Simulation summary

Task: estimate the r²SCAN result for CaNiSb2 [P4/nmm].
Answer: volume of the unit cell (Z = 2) 187.8 Å³

Q: What does HSE give for Ta5Nb3O12 [R3, No. 146]?
A: The volume of the unit cell (hexagonal axes) is 814.2 Å³ and the number of formula units Z is 3.

Q: What does GGA-PBEsol give for farringtonite trimagnesium phosphate [P2_1/c, No. 14]?
A: The volume of the unit cell (Z = 2) is 320.3 Å³ and the volume per atom is 12.32 Å³.

Q: What does PET-MAD-S 1.6 (machine-learned potential) give for Pt3Au [Pm-3m]?
A: The volume of the unit cell (4 atoms) is 63.37 Å³.

Q: What does r2SCAN+D3(BJ)-ATM give for Mg3ZnCd2S3Se3 [P31m, No. 157]?
A: The volume of the unit cell (Z = 1) is 292.5 Å³.

Q: What does r²SCAN give for Ta3Co4Be7Si [Fm-3m, No. 225]?
A: The volume of the unit cell is 1285 Å³ and the number of atoms in the cell is 120.

Q: What does r2SCAN+D3(BJ) give for CN6O [Pnma, No. 62]?
A: The volume of the unit cell is 420.7 Å³ and the number of formula units Z is 4.

Task: estimate the vdW-DF3-opt2 result for NaF (sodium fluoride) [I4/mmm, No. 139].
Answer: volume of the unit cell (Z = 4) 131.7 Å³

Q: What does PET-OMat-S (machine-learned potential) give for Ce3ZrO8 [C2/m]?
A: The volume of the unit cell is 311.3 Å³, the number of formula units Z is 2 and the volume per atom is 12.97 Å³.

Task: estimate the MS-PBEl result for Ga2AlB2Sb5 [Cm].
Answer: volume of the unit cell (Z = 2) 491.5 Å³

Q: What does GGA-PBEsol give for PdZrAs2 [P4/nmm]?
A: The volume of the unit cell is 137.1 Å³ and the number of formula units Z is 2.

Q: What does AM05 give for alpha-cesium chloride [Pm-3m, No. 221]?
A: The volume of the unit cell is 70.35 Å³ and the number of formula units Z is 1.

Task: estimate the PBE+D3(BJ) result for K2AuP [Cmcm].
Answer: volume of the unit cell 432.9 Å³ and number of formula units Z 4

Task: estimate the GFN1-xTB (tight binding) result for B4N3As [P-6m2, No. 187] (remark: doubtful: it relaxed to a cell whose proportions differ from the given one's by over 8%).
Answer: volume of the unit cell 83.99 Å³, number of formula units Z 1 and volume per atom 10.50 Å³

Task: estimate the PET-OMat-S+D3(BJ) (machine-learned potential) result for Al5P4As [Imm2].
Answer: volume of the unit cell 414.5 Å³ and number of formula units Z 2

Task: estimate the r²SCAN result for Cu2HfSSe2 [C2/m].
Answer: volume of the unit cell (Z = 4) 484.0 Å³ and volume per atom 20.17 Å³

Q: What does r²SCAN give for NiPd2Hg [P4/mmm]?
A: The volume of the unit cell (Z = 1) is 60.92 Å³ and the volume per atom is 15.23 Å³.

Task: estimate the r²SCAN result for Y3InN2 [P6_3/mmc, No. 194].
Answer: volume of the unit cell 227.4 Å³ and number of atoms in the cell 12

Task: estimate the r²SCAN result for Cs3CuF7 [P4/mbm, No. 127].
Answer: volume of the unit cell 426.8 Å³ and number of formula units Z 2

Q: What does GGA-PBEsol give for K2LiIrBr6 [P-3m1, No. 164]?
A: The volume of the unit cell (Z = 1) is 289.9 Å³.

Task: estimate the HSE result for NaIr3B [P6/mmm, No. 191].
Answer: volume of the unit cell 139.8 Å³, number of formula units Z 2 and volume per atom 13.98 Å³

Task: estimate the r²SCAN result for CsErZnSe3 [Cmcm, No. 63].
Answer: volume of the unit cell (24 atoms) 720.5 Å³

Task: estimate the SG4 result for CaZrSb2 [Cm, No. 8].
Answer: volume of the unit cell (Z = 2) 219.6 Å³

Q: What does PET-OMAD-S+D3(BJ) (machine-learned potential) give for Li4BaBi2 [C2/m, No. 12]?
A: The volume of the unit cell is 329.3 Å³ and the number of atoms in the cell is 14.